Computed values

Crystal & Symmetry & Theory & Result \\
\hline
LaYRu4 & R3m & r2SCAN & per-atom electron population of the occupied La(5d) states 2.3; centroid of the occupied La 5d PDOS (E$_{F}$ = 0) -2.28 eV; per-atom electron population of the occupied La(4f) states 0.2; centroid of the occupied La 4f PDOS (E$_{F}$ = 0) -1.51 eV; per-atom electron population of the occupied Y(4d) states 2.0; centroid of the occupied Y 4d PDOS (E$_{F}$ = 0) -2.19 eV \\
Ce$_{3}$PuO$_{4}$Cl$_{4}$ & P4mm, no. 99 & r²SCAN+U & per-atom electron population of the occupied Pu(5f) states 5.2; DOS-weighted average of E − E$_{VBM}$ over occupied Pu 5f states -1.32 eV; per-atom electron population of the occupied O(2p) states 4.7; DOS-weighted average of E − E$_{VBM}$ over occupied O 2p states -4.04 eV; per-atom electron population of the occupied Cl(3p) states 5.4; DOS-weighted average of E − E$_{VBM}$ over occupied Cl 3p states -4.62 eV \\
cesium actinium scandium sulfide Cs$_{3}$Ac$_{2}$ScS$_{6}$ & C2/m, no. 12 & r²SCAN+rVV10 & per-atom electron population of the occupied S(3p) states 4.9; DOS-weighted average of E − E$_{VBM}$ over occupied S 3p states -1.04 eV \\
iron gallium vanadium oxide FeGa$_{2}$VO$_{6}$ & C2/c, no. 15 & r²SCAN+U & per-atom electron population of the occupied Fe(3d) states 6.2; DOS-weighted average of E − E$_{VBM}$ over occupied Fe 3d states -3.47 eV; per-atom electron population of the occupied Ga(4s) states 0.5; DOS-weighted average of E − E$_{VBM}$ over occupied Ga 4s states -7.60 eV; per-atom electron population of the occupied Ga(4p) states 0.7; DOS-weighted average of E − E$_{VBM}$ over occupied Ga 4p states -5.50 eV \\
La$_{4}$SbTe$_{3}$ & Cmmm, no. 65 & r²SCAN+rVV10 & per-atom electron population of the occupied La(5d) states 2.1; per-atom electron population of the occupied La(4f) states 0.2; centroid of the occupied La 4f PDOS (E$_{F}$ = 0) -2.01 eV; per-atom electron population of the occupied Sb(5s) states 1.5; centroid of the occupied Sb 5s PDOS (E$_{F}$ = 0) -9.41 eV; per-atom electron population of the occupied Sb(5p) states 3.7 \\
cesium aluminum telluride Cs$_{3}$AlTe$_{3}$ & P2$_{1}$/c, no. 14 & r²SCAN+rVV10 & per-atom electron population of the occupied Cs(5p) states 6.0; DOS-weighted average of E − E$_{VBM}$ over occupied Cs 5p states -8.38 eV; per-atom electron population of the occupied Al(3p) states 1.9; per-atom electron population of the occupied Te(5s) states 1.7; DOS-weighted average of E − E$_{VBM}$ over occupied Te 5s states -9.75 eV; per-atom electron population of the occupied Te(5p) states 4.9 \\
yttrium manganese aluminum carbide Y$_{2}$MnAlC & P4/mmm, no. 123 & r2SCAN & per-atom electron population of the occupied Y(4d) states 2.1; centroid of the occupied Y 4d PDOS (E$_{F}$ = 0) -2.20 eV; per-atom electron population of the occupied Mn(3d) states 5.5; centroid of the occupied Mn 3d PDOS (E$_{F}$ = 0) -2.89 eV; per-atom electron population of the occupied Al(3p) states 2.4; centroid of the occupied Al 3p PDOS (E$_{F}$ = 0) -1.66 eV \\
Ti$_{6}$GeSb$_{2}$ & P$\bar{6}$2m, no. 189 & r2SCAN & per-atom electron population of the occupied Ti(3d) states 3.0; centroid of the occupied Ti 3d PDOS (E$_{F}$ = 0) -1.70 eV; per-atom electron population of the occupied Ge(4s) states 1.3; centroid of the occupied Ge 4s PDOS (E$_{F}$ = 0) -9.61 eV; per-atom electron population of the occupied Ge(4p) states 3.3; centroid of the occupied Ge 4p PDOS (E$_{F}$ = 0) -3.41 eV \\
ordered Ca$_{4}$As$_{2.5}$P$_{0.5}$ & I$\bar{4}$, no. 82 & r²SCAN+rVV10 & per-atom electron population of the occupied As(4s) states 1.8; centroid of the occupied As 4s PDOS (E$_{F}$ = 0) -9.39 eV; per-atom electron population of the occupied As(4p) states 4.8; centroid of the occupied As 4p PDOS (E$_{F}$ = 0) -1.22 eV; per-atom electron population of the occupied P(3p) states 4.8; centroid of the occupied P 3p PDOS (E$_{F}$ = 0) -1.19 eV \\
Ti$_{2}$ZnGa$_{3}$ intermetallic & Cmmm, no. 65 & r2SCAN & per-atom electron population of the occupied Ti(3d) states 3.1; centroid of the occupied Ti 3d PDOS (E$_{F}$ = 0) -1.68 eV; per-atom electron population of the occupied Zn(3d) states 9.9; centroid of the occupied Zn 3d PDOS (E$_{F}$ = 0) -7.75 eV; per-atom electron population of the occupied Ga(4s) states 1.1; centroid of the occupied Ga 4s PDOS (E$_{F}$ = 0) -6.87 eV \\
BaRh6Bi4 & P-6m2 & r2SCAN & per-atom electron population of the occupied Ba(5p) states 5.9; centroid of the occupied Ba 5p PDOS (E$_{F}$ = 0) -13.63 eV; per-atom electron population of the occupied Rh(4d) states 8.5; centroid of the occupied Rh 4d PDOS (E$_{F}$ = 0) -2.24 eV; per-atom electron population of the occupied Bi(6s) states 1.7; centroid of the occupied Bi 6s PDOS (E$_{F}$ = 0) -11.74 eV \\
LaMgCu2Al & I-4m2 & r2SCAN & per-atom electron population of the occupied Al(3p) states 2.8; centroid of the occupied Al 3p PDOS (E$_{F}$ = 0) -2.36 eV \\